{"compound": "Li4YZnP3 (lithium yttrium zinc phosphide)", "space_group": "R3m", "method": "HSE06 with spin-orbit coupling where it matters, at 300 K", "m*_DOS,e (HSE06) [m₀]": 1.39}